Computed values

[r2SCAN meta-GGA] Hg2ZnS3 (P3m1), (11-20) surface, ending in Hg2ZnS3 over Hg2ZnS3: calculated forbidden gap width at the crystal surface = 0.38 eV
[HSEsol] iodine monochloride (P2_1/c): formation enthalpy = -0.16 eV atom⁻¹; vs lab value: formation enthalpy -35 kJ/mol, or -0.181 eV/atom (monoclinic)
[r2SCAN meta-GGA] LaZnSnH (P4/nmm): EFG tensor eigenvalue V_zz for La = 4.88 ×10²¹ V/m², quadrupole asymmetry parameter for lanthanum = 0.00, magnitude of C_Q(La) = 24.3 MHz, highest-frequency La NQR line = 5.21 MHz, EFG tensor eigenvalue V_zz for Zn = -2.73 ×10²¹ V/m², quadrupole asymmetry parameter for zinc = 0.00
[r2SCAN meta-GGA] C15 NpFe2: density of states at the Fermi energy = 1.40 per eV per atom
[r²SCAN and r²SCAN+rVV10] BiInSe3 (R3m) (remark: signs depend on the cell's orientation): electro-optic tensor element r33 = -6.11 pm/V, electro-optic tensor element r22 = 2.58 pm/V, electro-optic tensor element r51 = 2.09 pm/V, electro-optic tensor element r13 = 0.06 pm/V
[r²SCAN+rVV10] Ba2RhPt3Bi4 (P-4m2): reflectance (λ = 450 nm) = 39 %, reflectance (λ = 550 nm) = 44 %, reflectance (λ = 633 nm) = 47 %, reflectance (λ = 650 nm) = 47 %
[r2SCAN meta-GGA] (110)-oriented VIrGe surface (F-43m), VIrGe termination above VIrGe: perpendicular relaxation of the outermost vanadium atoms away from the slab's central plane = -0.08 Å, perpendicular relaxation of the outermost iridium atoms away from the slab's central plane = -0.12 Å, perpendicular relaxation of the outermost germanium atoms away from the slab's central plane = 0.09 Å
[r2SCAN meta-GGA] W5RuPt4 (P4/mmm): mean Bader atomic volume of tungsten = 13.8 Å3, mean Bader atomic volume of ruthenium = 14.7 Å3, mean Bader atomic volume of platinum = 17.0 Å3